Calculated properties

Ca3Ga5 (Cmcm)
functional: r2SCAN meta-GGA
constant-volume heat capacity (Cv, 50 K): 63.2 J/(mol K)
constant-volume heat capacity (Cv, 100 K): 139.2 J/(mol K)
constant-volume heat capacity (Cv, 200 K): 180.8 J/(mol K)
constant-volume heat capacity (Cv, 298 K): 191.2 J/(mol K)
constant-volume heat capacity (Cv, 600 K): 197.6 J/(mol K)
constant-volume heat capacity (Cv, 1000 K): 198.4 J/(mol K)

monoclinic C$_{16}$H$_{14}$K$_2$N$_6$O$_5$ (No. 5)
functional: r2SCAN+rVV10
constant-volume heat capacity (Cv, 50 K): 116 J/(mol K)
constant-volume heat capacity (Cv, 100 K): 206 J/(mol K)
constant-volume heat capacity (Cv, 200 K): 327 J/(mol K)
constant-volume heat capacity (Cv, 298 K): 439 J/(mol K)
constant-volume heat capacity (Cv, 600 K): 697 J/(mol K)
constant-volume heat capacity (Cv, 1000 K): 864 J/(mol K)

orthorhombic LiBaMnO$_3$ (No. 63)
functional: r2SCAN+U
constant-volume heat capacity (Cv, 50 K): 24.0 J/(mol K)
constant-volume heat capacity (Cv, 100 K): 54.6 J/(mol K)
constant-volume heat capacity (Cv, 200 K): 99.0 J/(mol K)
constant-volume heat capacity (Cv, 298 K): 121.2 J/(mol K)
constant-volume heat capacity (Cv, 600 K): 141.0 J/(mol K)
constant-volume heat capacity (Cv, 1000 K): 146.4 J/(mol K)

calcite-type VBO$_3$ (No. 167)
functional: r2SCAN+U
constant-volume heat capacity (Cv, 50 K): 3.5 J/(mol K)
constant-volume heat capacity (Cv, 100 K): 20.0 J/(mol K)
constant-volume heat capacity (Cv, 200 K): 54.0 J/(mol K)
constant-volume heat capacity (Cv, 298 K): 75.5 J/(mol K)
constant-volume heat capacity (Cv, 600 K): 105.0 J/(mol K)
constant-volume heat capacity (Cv, 1000 K): 116.5 J/(mol K)

euclase (BeAlSiO$_4$(OH))
functional: r2SCAN meta-GGA
constant-volume heat capacity (Cv, 50 K): 4.5 J/(mol K)
constant-volume heat capacity (Cv, 100 K): 27.0 J/(mol K)
constant-volume heat capacity (Cv, 200 K): 82.8 J/(mol K)
constant-volume heat capacity (Cv, 298 K): 124.2 J/(mol K)
constant-volume heat capacity (Cv, 600 K): 182.7 J/(mol K)
constant-volume heat capacity (Cv, 1000 K): 203.4 J/(mol K)
observed: heat capacity 126.7 J/(mol K) (euclase, 298.15 K)

orthorhombic IrGe (No. 62)
functional: r2SCAN meta-GGA
constant-volume heat capacity (Cv, 50 K): 16.2 J/(mol K)
constant-volume heat capacity (Cv, 100 K): 33.2 J/(mol K)
constant-volume heat capacity (Cv, 200 K): 44.4 J/(mol K)
constant-volume heat capacity (Cv, 298 K): 47.2 J/(mol K)
constant-volume heat capacity (Cv, 600 K): 49.2 J/(mol K)
constant-volume heat capacity (Cv, 1000 K): 49.6 J/(mol K)

hexagonal Ti$_4$GeN$_3$ (No. 194)
functional: r2SCAN meta-GGA
constant-volume heat capacity (Cv, 50 K): 15.2 J/(mol K)
constant-volume heat capacity (Cv, 100 K): 56.8 J/(mol K)
constant-volume heat capacity (Cv, 200 K): 121.6 J/(mol K)
constant-volume heat capacity (Cv, 298 K): 154.4 J/(mol K)
constant-volume heat capacity (Cv, 600 K): 186.4 J/(mol K)
constant-volume heat capacity (Cv, 1000 K): 194.4 J/(mol K)

tetragonal BaPdGe$_3$ (No. 107)
functional: r2SCAN meta-GGA
constant-volume heat capacity (Cv, 50 K): 51.0 J/(mol K)
constant-volume heat capacity (Cv, 100 K): 94.5 J/(mol K)
constant-volume heat capacity (Cv, 200 K): 116.0 J/(mol K)
constant-volume heat capacity (Cv, 298 K): 120.5 J/(mol K)
constant-volume heat capacity (Cv, 600 K): 123.5 J/(mol K)
constant-volume heat capacity (Cv, 1000 K): 124.5 J/(mol K)